Calculated properties

Task: estimate the PBEsol result for Hf<sub>2</sub>CP in P6<sub>3</sub>/mmc.
Answer: cell volume (8 atoms) 118.4 Å³

Q: What does PET-OMat-S (machine-learned potential) give for A15 V<sub>3</sub>Si?
A: The cell volume (Z = 2) is 103.9 Å³ and the volume per atom is 12.99 Å³.

Q: What does PBE give for Sc<sub>8</sub>InGaN<sub>10</sub> in P-1?
A: The cell volume (20 atoms) is 230.8 Å³.

Task: estimate the GFN1-xTB (tight binding) result for Ga<sub>4</sub>PAs<sub>3</sub> in I-42m.
Answer: cell volume 377.4 Å³ and number of formula units Z 2

Task: estimate the LDA result for AlGe<sub>2</sub>TaO<sub>8</sub> in I-4m2.
Answer: cell volume (Z = 2) 246.9 Å³

Task: estimate the HISS result for TaWCoRu5 in Immm.
Answer: cell volume 216.5 Å³ and number of atoms in the cell 16

Q: What does HSE06 give for Sr3ScPt4 in P4/mmm?
A: The cell volume (8 atoms) is 182.4 Å³.

Task: estimate the WC result for CaAgBi in P63mc.
Answer: cell volume (6 atoms) 155.4 Å³

Task: estimate the r²SCAN+rVV10 result for CaCuP2O7 in P21/c.
Answer: cell volume 508.6 Å³ and number of formula units Z 4

Q: What does r2SCAN give for PtAl<sub>3</sub> in Cmcm?
A: The cell volume (16 atoms) is 269.4 Å³ and the volume per atom is 16.84 Å³.

Q: What does rev-vdW-DF2 give for Nb<sub>2</sub>VSe<sub>4</sub>Te<sub>2</sub> in P3m1?
A: The cell volume is 212.8 Å³ and the number of atoms in the cell is 9.

Task: estimate the r2SCAN result for V8Pd in I4/mmm.
Answer: cell volume 240.8 Å³ and number of formula units Z 2

Q: What does PET-OMAD-S+D3(BJ) (machine-learned potential) give for Ag2TeCl6 in R-3?
A: The cell volume (hexagonal axes, 27 atoms) is 630.4 Å³.

Q: What does PBEsol give for Au2MgSiTe4 in No. 82?
A: The cell volume is 478.5 Å³ and the number of formula units Z is 2.

Q: What does HSE06 give for Ti<sub>3</sub>SnO<sub>8</sub> in Immm?
A: The cell volume is 257.8 Å³, the number of formula units Z is 2 and the volume per atom is 10.74 Å³.

Q: What does PBE give for Ti3Sb in Cmcm?
A: The cell volume (16 atoms) is 284.8 Å³.

Task: estimate the PBEsol result for Al<sub>5</sub>In<sub>3</sub>P<sub>2</sub>N<sub>2</sub>Sb<sub>4</sub> in Cm.
Answer: cell volume 724.5 Å³ and number of atoms in the cell 32

Task: estimate the r2SCAN result for Ni<sub>2</sub>SiP in P2<sub>1</sub>/c.
Answer: cell volume 193.4 Å³ and number of atoms in the cell 16

Q: What does PET-OMat-S (machine-learned potential) give for GaAlP2 in P3m1?
A: The cell volume is 83.59 Å³, the number of formula units Z is 1 and the volume per atom is 20.90 Å³.

Q: What does r²SCAN+rVV10 give for Rb<sub>2</sub>PbSb<sub>2</sub> in C2/m?
A: The cell volume is 770.2 Å³ and the number of formula units Z is 4.

Task: estimate the r2SCAN result for Co<sub>4</sub>Fe<sub>8</sub>Te<sub>3</sub>Se<sub>9</sub> in Pm.
Answer: cell volume (24 atoms) 553.9 Å³

Task: estimate the r²SCAN+rVV10 result for CsZnPbSb in I4/mmm.
Answer: cell volume (16 atoms) 569.9 Å³ and volume per atom 35.62 Å³

Task: estimate the r2SCAN result for AgCu<sub>2</sub>MnSe<sub>4</sub> in Fmm2.
Answer: cell volume 713.2 Å³, number of atoms in the cell 32 and volume per atom 22.29 Å³

Q: What does HISS+SOC give for Si7Ge9 in P3m1?
A: The cell volume is 339.4 Å³ and the number of formula units Z is 1.

Q: What does RPBE give for GaAlSb<sub>2</sub> in P3m1?
A: The cell volume is 249.5 Å³, the number of formula units Z is 2 and the volume per atom is 31.19 Å³.

Q: What does PBE give for Cs<sub>3</sub>KTe in Pm-3m?
A: The cell volume is 426.8 Å³ and the number of formula units Z is 1.

Task: estimate the HSE12 result for Cs2WO4 in I-42m.
Answer: cell volume (Z = 2) 465.6 Å³

Q: What does PBE+D3(BJ) give for Bi<sub>4</sub>Se<sub>3</sub>Te<sub>3</sub> in P2/m?
A: The cell volume is 307.9 Å³ and the number of formula units Z is 1.

Q: What does optB86b-vdW give for LaAuSe<sub>2</sub> in C2/m?
A: The cell volume is 233.9 Å³ and the number of formula units Z is 2.

Task: estimate the PET-OMat-S (machine-learned potential) result for Mg<sub>2</sub>ZrHfN<sub>4</sub> in P2/m.
Answer: cell volume 91.87 Å³ and number of atoms in the cell 8

Q: What does r²SCAN+rVV10 give for Sb<sub>2</sub>SeCl in R-3m?
A: The cell volume (hexagonal axes) is 719.3 Å³ and the number of formula units Z is 6.

Q: What does vdW-DF2 give for iridarsenite (IrAs<sub>2</sub>) in P2<sub>1</sub>/c?
A: The cell volume is 240.1 Å³ and the number of formula units Z is 4.